Simulation summary

HSE06 run on tetragonal yttrium oxide fluoride (P4/nmm), O-site N finished: ε(+3/+2) − Ev = 1.33 eV, Ec − ε(+3/+2) = 5.31 eV, acceptor ionization energy (0/-1) = 2.25 eV, Ec − ε(0/-1) = 4.38 eV
HSE06 run on β-gallia (C2/m), interstitial H adjacent to O-site N (remark: N_O–H_i(+5) may not be converged) finished: ε(+5/+3) − Ev = 0.70 eV, Ec − ε(+5/+3) = 3.48 eV